Simulation summary

We ran PET-MAD-S 1.6 (machine-learned potential) on B5P2AsSb2 (C2) and found that its Hill shear modulus is 117.5 GPa, its polycrystalline Young's modulus (Hill) is 273.3 GPa, its Poisson's ratio (Voigt–Reuss–Hill average) is 0.163, its empirically estimated Vickers hardness is 17.75 GPa, its vL (polycrystal) is 7.613 km s⁻¹ and its transverse acoustic velocity vT in polycrystalline form is 4.833 km s⁻¹.

When Rb3InI4 (Cmmm, #65) is calculated with r2SCAN+rVV10, the hole effective mass along the c axis is 3.6 mₑ, the effective hole mass parallel to b is 4.0 mₑ and the effective mass of holes in the a direction is 5.4 mₑ.